First-principles data

monoclinic zirconium vanadium selenide (ZrV₂Se₄) (#8), T/K = 600 | r2SCAN | phonon frequency below which 50% of the heat is carried: 54 cm^-1 | phonon frequency below which 90% of the heat is carried: 121 cm^-1
orthorhombic NiSiTe (#29), T/K = 300 | r2SCAN | phonon frequency below which 50% of the heat is carried: 61 cm^-1 | phonon frequency below which 90% of the heat is carried: 130 cm^-1